Compound & Space group & Case & Functional & Remark & Result \\
\hline
Ca2Cu3AlSi4 & P-4m2 & - & r²SCAN & - & states at the Fermi level per eV per atom of its element (Ca 3d) 0.17; states at the Fermi level per eV per atom of its element (Cu 3d) 0.10; states at the Fermi level per eV per atom of its element (Al 3p) 0.062; states at the Fermi level per eV per atom of its element (Si 3p) 0.29 \\
InGaBP$_3$ & P6$_3$mc, no. 186 & biaxially strained by -2% in the (0001) plane & r²SCAN & - & energy relative to the unstrained cell 9.190 meV/atom; mean in-plane stress, positive in tension -4.005 GPa \\
Zr$_2$Sb & I4/mmm, no. 139 & - & r²SCAN & - & plasma energy (a) 4.1 eV; plasma energy (c) 2.5 eV \\
Ca$_4$MgSi$_2$N$_6$ & Fddd, no. 70 & electrons & r2SCAN with spin–orbit coupling & - & Seebeck coefficient at 900 K (doping 1e+18 per cm³) -694 μV/K; Seebeck coefficient at 900 K (doping 1e+19 per cm³) -497 μV/K; Seebeck coefficient at 900 K (doping 1e+20 per cm³) -303 μV/K; Seebeck coefficient at 900 K (doping 1e+21 per cm³) -130 μV/K \\
K$_2$InNpO$_6$ & Fm-3m, no. 225 & - & r²SCAN & - & calculated band gap 1.22 eV \\
Ac$_4$TiO$_4$Se$_4$ & C2/m, no. 12 & - & r²SCAN & - & electrons per atom (filled shells, O 2p) 4.6; band centre from the valence band top (filled shells, O 2p) -3.04 eV; electrons per atom (filled shells, Se 4p) 4.6; band centre from the valence band top (filled shells, Se 4p) -1.37 eV \\
lanthanum diarsenide & P2$_1$/c, no. 14 & holes & r2SCAN with spin–orbit coupling & The undoped crystal's own electrons and holes change the coefficient by 10 μV/K or more up to 10¹⁸ per cm³ at 300 K, up to 10¹⁹ at 600 K and up to 10²⁰ at 900 K, and the second set's often at heavier doping and lower temperature too. Those values, of which some even have their sign reversed, hang on the gap, and on giving electrons and holes the same relaxation time. r2SCAN usually makes a gap too narrow. HSE06 gives these bands a gap of 0.37 eV & highest power factor over relaxation time (300 K) 7.0 ×10¹⁰ W/(m K² s); highest power factor over relaxation time (600 K) 20 ×10¹⁰ W/(m K² s); highest power factor over relaxation time (900 K) 33 ×10¹⁰ W/(m K² s) \\
ScCuGa$_2$ & Pnma, no. 62 & - & r²SCAN & - & interband ε2 (3 eV) 16; interband ε2 (5 eV) 9.6 \\
Ti$_2$InN MAX phase & - & - & r²SCAN & without LO-TO splitting & top optical phonon 576 cm-1 \\
GaBi$_3$ & Pm-3m, no. 221 & - & r2SCAN+rVV10 & - & energy of formation 0.22 eV/atom \\
NbSb & P2$_1$3, no. 198 & - & HSE06 & - & bulk modulus 153 GPa \\
ScInSe$_2$ & P6$_3$/mmc, no. 194 & biaxially strained by +1% in the (0001) plane & r2SCAN+rVV10 & - & volume 25.2 Å³/atom \\